DFT (r2SCAN) run on hafnium selenide Hf2Se [P63/mmc] finished: hyperbolic bandwidth = 0.00 eV, C* value in CIELAB colour space = 2, CIELAB L* = 73.5, a* = -1, CIE b* = 1, minimum ħω_p over polarizations = 1.53 eV